| Crystal | Symmetry | Method | Result |
|---|---|---|---|
| MnCl2 (manganese dichloride) | P-3m1 | r²SCAN+U+rVV10 | main component Vzz of the EFG tensor at Mn 0.81 ×10²¹ V/m²; ηQ(Mn) 0.00; Mn quadrupolar coupling magnitude 6.45 MHz; highest zero-field quadrupole resonance frequency of the Mn nuclei 1.94 MHz; main component Vzz of the EFG tensor at Cl -2.32 ×10²¹ V/m²; ηQ(Cl) 0.00 |
| SrAu2In2 | I4/mmm | r²SCAN | main component Vzz of the EFG tensor at Sr 4.59 ×10²¹ V/m²; ηQ(Sr) 0.00; Sr quadrupolar coupling magnitude 33.9 MHz; highest zero-field quadrupole resonance frequency of the Sr nuclei 5.65 MHz; main component Vzz of the EFG tensor at In -3.92 ×10²¹ V/m²; ηQ(In) 0.00 |
| TlNbH2Cl8 | P-1 | r²SCAN+rVV10 | main component Vzz of the EFG tensor at H 2.20 ×10²¹ V/m²; ηQ(H) 0.02; H quadrupolar coupling magnitude 0.152 MHz; highest zero-field quadrupole resonance frequency of the H nuclei 0.114 MHz |
| NaYbP2O7 | P21/c | r²SCAN | main component Vzz of the EFG tensor at Na -0.46 ×10²¹ V/m²; ηQ(Na) 0.63; Na quadrupolar coupling magnitude 1.17 MHz; highest zero-field quadrupole resonance frequency of the Na nuclei 0.621 MHz |
| Ti3MnCu2Al3 | P-62m | r²SCAN | main component Vzz of the EFG tensor at Al -1.52 ×10²¹ V/m²; ηQ(Al) 0.66; Al quadrupolar coupling magnitude 5.40 MHz; highest zero-field quadrupole resonance frequency of the Al nuclei 1.51 MHz |
| alpha-gallium orthophosphate | - | r²SCAN | main component Vzz of the EFG tensor at Ga 2.99 ×10²¹ V/m²; ηQ(Ga) 0.41; Ga quadrupolar coupling magnitude 12.4 MHz; highest zero-field quadrupole resonance frequency of the Ga nuclei 6.36 MHz; main component Vzz of the EFG tensor at P 0.39 ×10²¹ V/m²; ηQ(P) 0.74 |
| NaCuHfTeSe2 | Cmcm | r²SCAN | main component Vzz of the EFG tensor at Na 0.25 ×10²¹ V/m²; ηQ(Na) 0.65; Na quadrupolar coupling magnitude 0.634 MHz; highest zero-field quadrupole resonance frequency of the Na nuclei 0.339 MHz; main component Vzz of the EFG tensor at Cu -1.01 ×10²¹ V/m²; ηQ(Cu) 0.98 |
| YIrC2 | Amm2 | r²SCAN | main component Vzz of the EFG tensor at Y -0.75 ×10²¹ V/m²; main component Vzz of the EFG tensor at C -3.50 ×10²¹ V/m²; ηQ(C) 0.60 |